thallium aluminum oxide TlAlO₂ (I4̄2d, #122)
functional: r²SCAN
magnetization M: 0.00 μ_B/atom

rubidium mercury scandium selenide RbHgScSe₃ (Cmcm, #63)
functional: r²SCAN
cell volume per atom: 28.4 Å3/atom

Sr₂SnSiO₆ (Fm3̄m, #225)
functional: HSE
computed band gap Eg: 3.77 eV

GaBP₂ (P3m1, #156), +1.2% biaxial strain parallel to (0001)
functional: HSE06@PBE
computed band gap Eg: 1.15 eV

Ni-Fe compound NiFe (C2/m, #12), (100) surface plane, 8.2 Å thick film
functional: GGA-PBE
computed band gap Eg: 0.00 eV

lithium iron oxide Li₇Fe₆O₁₃ (P1, #1)
functional: HSE
site magnetic moment (max.): 3.99 μ_B
spontaneous magnetization: 0.05 T

α-germanium(II) selenide
functional: HSE
computed band gap Eg: 0.71 eV
measured: band gap 1.08 eV (indirect)

anhydrite (CaSO4) (Cmcm)
functional: r²SCAN
computed band gap Eg: 6.92 eV

Pt2TlSb (P-6m2)
functional: r²SCAN
intrinsic resistivity at 300 K: 11.7 μΩ·cm

W-Ti compound W₅Ti₃ (R32, #155)
functional: PET-OMat-S (machine-learned potential)
cell volume per atom: 16.4 Å3/atom

orthorhombic silicon(IV) sulfide (Ibam, #72), gap: G0W0
functional: the Bethe-Salpeter equation (on r²SCAN's bands)
BSE binding energy of the lowest singlet exciton: 0.982 eV
energy offset ΔE of the lowest optically bright exciton from the lowest singlet state: 844 meV
E(first non-dark singlet) − E(S1): 831 meV
total oscillator strength of the lowest bright exciton: 0.22 per nm³
oscillator strength of the first bright exciton along its strongest polarization direction: 0.7 per nm³
exciton singlet–triplet splitting: 222.0 meV

silver yttrium sulfide AgYS₂ (I4₁md, #109)
functional: r²SCAN
magnetization M: 0.00 μ_B/atom

Th₂AsH₃ (P3̄m1, #164)
functional: r²SCAN
formation energy from the elements: -0.81 eV atom⁻¹

γ-Ni₃₁Si₁₂
functional: r²SCAN
ρ_calc: 7.82 g cm⁻³
E_hull (compound itself excluded from the hull): 2 meV atom⁻¹
cohesive energy per atom: 5.12 eV atom⁻¹
density of states at the Fermi level: 0.57 per eV per atom
measured: density 7.58 g/cm³ (γ, Ni31Si12 type)

Cu(OH)Cl (P2₁/c, #14)
functional: r²SCAN
site magnetic moment (max.): 0.65 μ_B
spontaneous magnetization: 0.00 T
energetic preference for ferromagnetism over the lowest-lying alternative ordering: -17 meV per magnetic atom

HfSnS₂Se₂ (Pm, #6), freestanding sheet, 1 ML
functional: MACE-MPA-0+D3(BJ) (machine-learned potential)
cleavage energy Ecl: 0.42 J m⁻²